## FeAl$_{3}$Si$_{2}$ (001) (Pbcn)/NiCl$_{2}$ (0001) (R$\bar{3}$m)
r²SCAN+rVV10 results
remark: this method failed a lab check: work of separation
W$_{sep}$: 0.36 J/m2

## HfO$_{2}$ (100) (Pca2$_{1}$)/InNbO$_{4}$ (010) (P2/c)
r²SCAN+rVV10 results
W$_{sep}$: 2.51 J/m2
minimum interfacial distance: 2.14 angstrom
interface dipole potential: 0.91 eV

## TiPtSn (110) (F$\bar{4}$3m)/ZrO$_{2}$ (100) (P4$_{2}$/nmc)
r²SCAN+rVV10 results
W$_{sep}$: 1.81 J/m2
minimum interfacial distance: 1.77 angstrom
interface dipole potential: 1.63 eV

## Ta$_{2}$AlC (0001) (P6$_{3}$/mmc)/CoSi (111) (P2$_{1}$3)
r²SCAN+rVV10 results
W$_{sep}$: 5.22 J/m2
minimum interfacial distance: 2.54 angstrom
interfacial contact potential: 0.01 eV

## HfO$_{2}$ (001) (P4$_{2}$/nmc)/BiOI (001) (P4/nmm)
r²SCAN+rVV10 results
W$_{sep}$: 0.23 J/m2
minimum interfacial distance: 3.24 angstrom
interface dipole potential: 0.13 eV

## Li (110) (Im$\bar{3}$m)/Zr$_{5}$Si$_{3}$ (10$\bar{1}$0) (P6$_{3}$/mcm)
r²SCAN+rVV10 results
W$_{sep}$: 1.90 J/m2
minimum interfacial distance: 2.55 angstrom
interfacial contact potential: -1.09 eV

## CdSnAs$_{2}$ (110) (I$\bar{4}$2d)/BaSnO$_{3}$ (110) (Pm$\bar{3}$m)
r²SCAN+rVV10 results
W$_{sep}$: 1.19 J/m2
minimum interfacial distance: 2.08 angstrom
interface dipole potential: 0.435 eV

## Sb$_{2}$Se$_{3}$ (100) (Pnma)/PbTiO$_{3}$ (100) (P4mm)
r²SCAN+rVV10 results
W$_{sep}$: 0.41 J/m2
minimum interfacial distance: 2.67 angstrom
interface dipole potential: -0.40 eV